First-principles data

Within PET-OMAD-S (machine-learned potential), Cd2Mg4S5Se (R3m) is found to have a volume of the conventional unit cell (hexagonal axes) of 858.0 Å³ and a number of formula units Z of 3.

Within DFT (r2SCAN), Si3B4 (Pm, #6) is found to have a volume of the conventional unit cell (Z = 3) of 271.9 Å³.

Within PET-OMat-S (machine-learned potential), MoTa5C3N3 (Imm2, #44) is found to have a volume of the conventional unit cell (Z = 2) of 281.1 Å³.

SiC (P3m1) was studied in DFT (PBE), where its volume of the conventional unit cell equals 64.86 Å³ and its number of formula units Z equals 3.

Sc4Sb3P (Pm-3m) was studied in DFT (PBEsol), where its volume of the conventional unit cell equals 183.4 Å³, its number of formula units Z equals 1 and its volume per atom equals 22.92 Å³.

AgPd3Hf2 (P4mm, #99) was studied in DFT-LDA, where its volume of the conventional unit cell equals 98.18 Å³ and its number of formula units Z equals 1.

NiIrRu2 (I4/mmm, #139) was studied in DFT (PBE), where its volume of the conventional unit cell equals 106.5 Å³, its number of atoms in the cell equals 8 and its volume per atom equals 13.31 Å³.

Within DFT (PBEsol), paraelectric Al2BaO4 is found to have a volume of the conventional unit cell (Z = 2) of 206.6 Å³.

Within DFT (PBEsol), TiSiGe (Amm2, #38) is found to have a volume of the conventional unit cell (Z = 4) of 177.5 Å³.

MoHgLiO4 (P-1, #2) was studied in DFT (r2SCAN), where its volume of the conventional unit cell (14 atoms) equals 213.9 Å³.

Within MACE-MPA-0 (machine-learned potential), Al3Ni2U (P6/mmm, #191) (remark: not the ground state) is found to have a volume of the conventional unit cell (6 atoms) of 93.86 Å³ and a volume per atom of 15.64 Å³.

Within DFT (PBEsol), TiSnPb2O6 (P4/mmm, #123) is found to have a volume of the conventional unit cell (10 atoms) of 128.1 Å³.